formula & space group & theory & remark & magnetic moment [μB/formula unit] \\
\hline
Cr-Mn-Fe compound CrMnFe$_{14}$ & Cmmm & DFT-r2SCAN & - & 36.41 \\
Co-Ni-Cu compound CoNi$_{3}$Cu$_{2}$ & P3m1 & DFT-HSE06 & another spin order may be lower & 4.77 \\
Y2GeO2 & I4/mmm & DFT-r2SCAN & - & 0.00 \\
Eu-Cu-Sn compound EuCu$_{2}$Sn$_{2}$ & C2/m & DFT-r2SCAN & - & 0.00 \\
Br$_{15}$MoN$_{17}$Ti$_{15}$ & P4mm & DFT-r2SCAN & - & 0.00 \\
Nd-In-Ga compound Nd$_{2}$InGa & P4/mmm & DFT-r2SCAN & another spin order may be lower & 7.83 \\
potassium cobalt oxide K$_{2}$CoO$_{3}$ & Cmcm & DFT-r2SCAN & - & 0.00 \\
WPt12Al3 & P4/mmm & DFT-r2SCAN & - & 0.00 \\
Nb-Pd compound Nb$_{13}$Pd$_{3}$ & Amm2 & DFT-r2SCAN & - & 0.00 \\
thallium silver selenide TlAg$_{3}$Se$_{2}$ & C2/m & r²SCAN+rVV10 & - & 0.00 \\
rubidium titanium oxide Rb$_{2}$Ti$_{6}$O$_{13}$ & C2/m & DFT-HSE06 & - & 0.00 \\
AlGeSe & R-3m & DFT-r2SCAN & - & 0.00 \\
VHf2NbO8 & Cmm2 & DFT-PBEsol & another spin order may be lower & 2.00 \\
rubidium potassium plutonium oxide Rb$_{2}$KPuO$_{5}$ & Immm & r²SCAN+U & - & 0.00 \\
DyGaO3 & Pnma & DFT-r2SCAN & 4f moments left out & 0.00 \\
FeMg$_{3}$O$_{8}$Si$_{2}$ & Pmc2$_{1}$ & DFT-PBEsol & other calculations of this phase find no net moment & 4.00 \\
Ni-Au-In-Co compound Ni$_{10}$Au$_{2}$InCo$_{3}$ & Pmmm & DFT-HSE06 & another spin order may be lower & 13.20 \\
potassium lithium molybdenum oxide KLiMoO$_{4}$ & P1 & DFT-r2SCAN & - & 0.00 \\
MnMoO$_{6}$Te & P2$_{1}$2$_{1}$2 & r²SCAN+U+rVV10 & - & 0.00 \\
copper zinc oxide CuZnO$_{2}$ & Pna2$_{1}$ & r²SCAN+U & the magnetic order is undecided & 1.0 \\
As$_{4}$GePbZn$_{2}$ & I-4 & DFT-r2SCAN & - & 0.00 \\
Ge$_{3}$O$_{8}$Ti & C2 & DFT-HSE06 & - & 0.00 \\
titanium molybdenum nitride TiMoN$_{2}$ & Pnma & DFT-r2SCAN & - & 0.00 \\
potassium manganese bismuth chloride KMnBiCl$_{6}$ & P312 & DFT-PBEsol & another spin order may be lower & 5.00 \\
thallium platinum oxide TlPtO$_{3}$ & Fd-3m & DFT-r2SCAN & - & 0.00 \\
As$_{2}$Ge$_{2}$Se$_{5}$ & P-3m1 & vdW-DF-cx & - & 0.00 \\
B$_{5}$H$_{9}$ & I4mm & r²SCAN+rVV10 & - & 0.00 \\
N$_{2}$NiO$_{6}$ & P-3 & r²SCAN+U+rVV10 & the magnetic order is undecided & 2.00 \\
Al$_{2}$O$_{7}$Si$_{2}$ & P-31m & DFT-r2SCAN & - & 0.00 \\
TaO2 & I41/amd & DFT-r2SCAN & - & 0.00 \\
Li7NbO6 & R3 & DFT-HSE06 & - & 0.00 \\
scandium niobium boride Sc$_{2}$NbB$_{6}$ & P6/mmm & DFT-r2SCAN & - & 0.00 \\